First-principles data

Crystal, Symmetry, Functional, Unit cell volume (Z = 2) [Å³]
MgHf6Zr, "Amm2, #38", r2SCAN, 357.1